Simulation summary

* rhombohedral Hg3FeO2F6 [R-3m, no. 166]: r²SCAN+U+rVV10 E_above_hull 65 meV per atom, D(E_F) 0.38 per eV per atom, bare linear specific-heat coefficient γ_b 10.9 mJ/(mol K²), crystal density 8.17 g cm⁻³, formation energy E_f calculated with spin–orbit coupling (SOC) -1.562 eV per atom
* monoclinic Ti2Rh3Zn2 [C2/m, no. 12]: r²SCAN E_above_hull 88 meV per atom, cohesive energy per atom 4.78 eV per atom, D(E_F) 0.37 per eV per atom, bare linear specific-heat coefficient γ_b 6.02 mJ/(mol K²), crystal density 8.79 g cm⁻³
* tetragonal Zr2CrPd9 [P4/mmm, no. 123]: r²SCAN E_above_hull 0.0 meV per atom, cohesive energy per atom 4.94 eV per atom, D(E_F) 0.38 per eV per atom, bare linear specific-heat coefficient γ_b 10.7 mJ/(mol K²), crystal density 10.54 g cm⁻³
* monoclinic RbCm2F8 [C2/m, no. 12]: r²SCAN E_above_hull 0.0 meV per atom, cohesive energy per atom 5.14 eV per atom, D(E_F) 0.62 per eV per atom, bare linear specific-heat coefficient γ_b 1.76 ×10⁻⁴ k_B/K per atom, crystal density 7.17 g cm⁻³, total moment μ_tot 13 μB per formula unit
* trigonal Ir2CoNiSi2 [P3m1, no. 156]: PBEsol+DMFT γ_el 11.244 mJ/(mol K²)
* Ti3MoCo2, film with its surfaces parallel to the (101) planes, slab thickness ca. 9 Å, Miller indices {310} referred to the underlying cubic lattice: PBEsol+DMFT γ_el 23.796 mJ/(mol K²)
* monoclinic Ce6Ru2Pb [C2/m, no. 12]: r²SCAN cohesive energy per atom 4.77 eV per atom, D(E_F) 1.77 per eV per atom, bare linear specific-heat coefficient γ_b 37.62 mJ/(mol K²), crystal density 8.86 g cm⁻³, formation energy E_f calculated with spin–orbit coupling (SOC) -0.409 eV per atom
* rhombohedral Y8C3OS3 [R-3m, no. 166]: r²SCAN E_above_hull 34 meV per atom, cohesive energy per atom 6.13 eV per atom, D(E_F) 0.32 per eV per atom, bare linear specific-heat coefficient γ_b 11.4 mJ/(mol K²), crystal density 4.89 g cm⁻³
* orthorhombic Mn13Fe3 [Amm2, no. 38]: PBEsol+DMFT γ_el 111.01 mJ/(mol K²)
* orthorhombic MgAlSi [Pnma, no. 62]: r²SCAN E_above_hull 77 meV per atom, cohesive energy per atom 3.35 eV per atom, D(E_F) 0.24 per eV per atom, bare linear specific-heat coefficient γ_b 1.71 mJ/(mol K²), crystal density 2.51 g cm⁻³
* hexagonal cobalt disilicide (CoSi2) [P6/mmm, no. 191]: PBEsol+DMFT γ_el 10.440 mJ/(mol K²); vs expt.: CoSi2 (Fm-3m): Sommerfeld coefficient 3.69 mJ/(mol K²) (low-temperature specific heat)
* monoclinic Ag3Zn2 [C2/m, no. 12]: r²SCAN E_above_hull 15 meV per atom, cohesive energy per atom 2.34 eV per atom, D(E_F) 0.24 per eV per atom, bare linear specific-heat coefficient γ_b 2.75 mJ/(mol K²), crystal density 9.47 g cm⁻³